Calculated properties

According to r2SCAN, K2Sn2O5 [C2/m] has a density of 4.078 g/cm³, a mean distance to the nearest neighbour of 2.110 Å, a lattice constant a of 11.83 Å, a lattice constant b of 3.908 Å, a lattice constant c of 7.033 Å and a β of the conventional cell of 97.88 °.

According to r2SCAN+rVV10, InGeSiP [Pmc21] has a density of 4.43 g/cm³, an energy above competing phases of 24 meV/atom and a cohesive energy of 3.92 eV/atom.

At the r2SCAN level, HfTeO5 [P21/c] shows a density of 7.60 g/cm³, an energy above competing phases of 36 meV/atom and a cohesive energy of 5.41 eV/atom.

At the r2SCAN level, Y6ZnCdN2 [Pmma] (2 + 2 superlattice) shows a density of 5.666 g/cm³, a mean distance to the nearest neighbour of 2.564 Å, a lattice constant a of 5.032 Å, a lattice constant b of 8.553 Å, a lattice constant c of 10.07 Å and a mean distance from Zn to its 8 nearest neighbours of 3.103 Å.

At the r2SCAN+rVV10 level, Si16Te84 glass (remark: a learned potential made the glass) shows a density of 5.12 g/cm³.

According to r2SCAN, Sc3Zr2N4 [C2/m] has a density of 5.27 g/cm³, an energy above competing phases of 64 meV/atom, a cohesive energy of 6.59 eV/atom and a states at Fermi level of 0.29 per eV per atom.

At the r2SCAN level, a random alloy of Ir0.25Ti0.75O2 [P42/mnm] shows a density of 6.11 g/cm³ and a volume above Vegard's law of 0.5 %.

At the r2SCAN+rVV10 level, 57ZrO2-31HfO2-12SrO glass (mol%) (remark: a learned potential made the glass) shows a density of 6.474 g/cm³, a Young's modulus of 119.630 GPa, a mean coordination of the cations of 6.419, a mean bond length of 2.181 Å and a formation energy of -3.658 eV/atom.

According to r2SCAN, ScTiCuGa [P4mm] has a density of 5.762 g/cm³, a mean distance to the nearest neighbour of 2.706 Å, a lattice constant a of 3.135 Å, a lattice constant c of 6.628 Å and a mean distance from the Cu site to its 12 nearest neighbours of 2.853 Å.

As measured, ZrCo (Pm-3m) has a density of 7.7 g/cm³. According to r2SCAN, B2 ZrCo [Pm-3m] has a density of 7.54 g/cm³, an energy above competing phases of -128 meV/atom, a cohesive energy of 5.53 eV/atom and a states at Fermi level of 0.52 per eV per atom.

When FeMoO4 (β (MnMoO4 type, monoclinic), C2/m) is measured, the density is 4.368 g/cm³ (X-ray density). At the r2SCAN+U level, FeMoO4 [P2/c] shows a density of 5.36 g/cm³ and an energy above competing phases of 10 meV/atom.

At the r2SCAN level, CaMg2F6 [C2/m] shows a density of 2.87 g/cm³, an energy above competing phases of 41 meV/atom and a cohesive energy of 5.13 eV/atom.

According to r2SCAN+rVV10, Ag2HgSnTe2Se2 [C2] has a density of 6.48 g/cm³, an energy above competing phases of 41 meV/atom and a cohesive energy of 2.82 eV/atom.

At the r2SCAN level, NaAlTi3O8 [Cm] shows a density of 3.82 g/cm³, an energy above competing phases of 3 meV/atom and a cohesive energy of 6.37 eV/atom.

At the r2SCAN level, ScFe [C2/m] shows a density of 4.93 g/cm³, an energy above competing phases of 32 meV/atom, a cohesive energy of 4.44 eV/atom and a states at Fermi level of 0.57 per eV per atom.

At the r2SCAN level, Ca2PtN2 [I4/mmm] shows a density of 6.310 g/cm³, a mean distance to the nearest neighbour of 2.105 Å, a lattice constant a of 3.584 Å, a lattice constant c of 12.43 Å and a mean distance from the Pt site to its 2 nearest neighbours of 1.908 Å.

At the r2SCAN level, CdGaAlTe4 [I-4] shows a density of 5.19 g/cm³, an energy above competing phases of 0 meV/atom and a cohesive energy of 2.90 eV/atom.

According to r2SCAN+rVV10, Ni6TeSe7 [Cm] has a density of 6.933 g/cm³, a mean distance to the nearest neighbour of 2.340 Å, a lattice constant a of 22.46 Å, a lattice constant b of 3.576 Å, a lattice constant c of 6.179 Å and a β of the conventional cell of 94.80 °.

At the r2SCAN level, non-crystalline W78Ca22 (remark: a learned potential made the glass) shows a density of 11.517 g/cm³, a mean coordination of 12.187, a mean bond length of 3.068 Å and a formation energy of 0.578 eV/atom.

At the r2SCAN level, NbMnC2 [R-3m] shows a density of 7.15 g/cm³, an energy above competing phases of 177 meV/atom, a cohesive energy of 6.39 eV/atom and a states at Fermi level of 0.35 per eV per atom.

According to a learned potential, amorphous Si76Y14Al10 oxide has a density of 2.622 g/cm³, a number density of 68.279 atoms/nm³ and a mean coordination of the cations of 4.296.

According to r2SCAN, La4CoIn [C2/m] has a density of 6.72 g/cm³.

According to r2SCAN+rVV10, AgBi5Nb4O18 [Cm] has a density of 8.07 g/cm³, an energy above competing phases of 2 meV/atom and a cohesive energy of 5.51 eV/atom.

According to r2SCAN+U, CuNiMnO4 [Imma] has a density of 5.63 g/cm³ and an energy above competing phases of 50 meV/atom.